When Cl4 F2 Rb3 Ti1 in I4/mmm, No. 139 is calculated with r2SCAN+U+rVV10, the energy above the ground-state hull is 20 meV atom⁻¹ and the D_calc is 2.93 g cm⁻³.

When titanite-type CaSi2O5 in C2/c (at 600 K) is calculated with DFT-r2SCAN, the lattice component of thermal conductivity (κl) is 5.8 W/m·K, the κL (isotopically pure) is 5.8 W/m·K, the lattice thermal conductivity κL for 100 nm grains is 4.8 W/m·K, the lattice contribution to the thermal diffusivity is 1.6 mm²/s, the volumetric heat capacity at constant volume is 3.59 MJ/(m³ K) and the heat-capacity-weighted anharmonic linewidth-to-frequency ratio in percent is 2.9.

We ran HSE06 + SOC on conduction electrons in strontium hydroxide in Pnma, No. 62 and found that its 600 K Seebeck coefficient when doped to 1e+18 carriers per cubic centimeter is -485 uV/K, its 600 K Seebeck coefficient when doped to 1e+19 carriers per cubic centimeter is -290 uV/K and its 600 K Seebeck coefficient when doped to 1e+20 carriers per cubic centimeter is -118 uV/K.

We ran r2SCAN+rVV10 on La6CTe5 in C2/m and found that its B0 is 60 GPa.

When Ba8 Ge1 Mo7 O32 in P2, No. 3 is calculated with r2SCAN+U, the cell volume per atom is 16.8 A^3/atom.

We ran r2SCAN+U+rVV10 on Br8 Fe2 K1 Li1 in P-3, No. 147 and found that its ηQ(Fe) is 0.21.

We ran DFT-r2SCAN on simmonsite Na2LiAlF6 (at T = 300 K) and found that its a-axis lattice thermal conductivity is 2.2 W/m·K, its κL along b is 2.1 W/m·K and its phonon thermal conductivity parallel to c is 2.3 W/m·K.

When RbY(SeO3)Cl2 in P-1 is calculated with DFT-r2SCAN, the B0 is 28 GPa.

We ran sX-LDA on Cu2 Li1 S3 Se1 Ta1 in Imm2, No. 44 and found that its computed energy band gap is 2.54 eV.

We ran r2SCAN+rVV10 on Ag2SiTe3 in Cmc21 and found that its density-of-states mass of conduction electrons is 0.37 m₀, its Nc at 300 K is 5.6e+18 cm^-3, its gap to the next-higher conduction band is 0.30 eV, its hole effective mass mh* is 0.58 m₀, its valence band DOS mass is 0.95 m₀ and its effective density of states in the valence band at 300 K is 2.3e+19 cm^-3.

When Pt4 Sb4 Zr3 in I-42m, No. 121 (at T = 600 K) is calculated with DFT-r2SCAN, the third-order force as a percentage of the second-order force for classical thermal displacements is 20, the four-phonon scattering as a percentage of all scattering of heat-carrying phonons is 6 and the coherences' conductivity κC as a percentage of total lattice thermal conductivity is 4.

We ran SevenNet-0 (machine-learned potential) on Ce1 Co2 P2 in I4/mmm, No. 139 and found that its frequency of the lowest Γ-point optical mode (negative values denote imaginary frequencies) is 109.7 cm-1.

We ran DFT-PBEsol on Cl2 Cr1 F4 La1 in I4/mmm, No. 139 and found that its cell volume per atom is 22.4 A^3/atom.

When B1 Ga1 Zr4 in P4/mcc, No. 124 (at p = 10 GPa) is calculated with DFT-r2SCAN, the lattice parameter along the a axis is 6.243 Å, the c lattice constant is 5.281 Å, the D_calc is 7.186 g cm⁻³, the mean NN distance is 2.592 Å, the minimum first-shell coordination distance d_min of Ga is 2.640 Å and the maximum first-shell bond length around gallium is 2.810 Å.

When Ag1 O3 Rh1 in Pmma, No. 51 is calculated with DFT-r2SCAN, the G is 44.6 GPa, the modulus of elasticity in tension is 122 GPa, the Poisson's coefficient ν is 0.37, the D_calc is 7.39 g cm⁻³, the K is 160 GPa and the universal anisotropy index A^U is 1.6.

We ran r2SCAN + SOC on conduction electrons in B2 Ba1 O6 Zn2 in P2_12_12_1, No. 19 and found that its 300 K Seebeck coefficient when doped to 1e+18 carriers per cubic centimeter is -398 uV/K, its 300 K Seebeck coefficient when doped to 1e+19 carriers per cubic centimeter is -208 uV/K and its 300 K Seebeck coefficient when doped to 1e+20 carriers per cubic centimeter is -65 uV/K.